{"compound": "YScAl4", "space_group": "Pmma", "method": "DFT-LDA", "density of electronic states g(E) within roughly 0.4 eV on either side of the Fermi level [states/eV per atom]": 0.561}